Calculated properties

Within r2SCAN+rVV10, UK2As2Se6 in P-1 is found to have an EFG Vzz (K) of -1.54 ×10²¹ V/m², a potassium electric field gradient (EFG) asymmetry parameter of 0.68, a K NQCC (absolute value) of 2.24 MHz, a highest K NQR frequency of 1.20 MHz, an EFG Vzz (As) of -10.3 ×10²¹ V/m² and an arsenic electric field gradient (EFG) asymmetry parameter of 0.26.

Within r2SCAN+rVV10, C11H6O4 in P-1 is found to have a B0 of 16 GPa.

Within r2SCAN, MnPt5Ag2 in I4/mmm is found to have an absorption cross section per particle volume (C_abs/V) for a small sphere immersed in water, 400 to 700 nm of 14 μm²/μm³ and an absorption cross section per particle volume (C_abs/V) for a small sphere immersed in water, 700 to 1350 nm of 3.5 μm²/μm³.

RhBa4O6 in R-3c was studied in r2SCAN, where its hole effective mass in the ab plane equals 3.3 m_e and its mh* (∥ c) equals 2.2 m_e.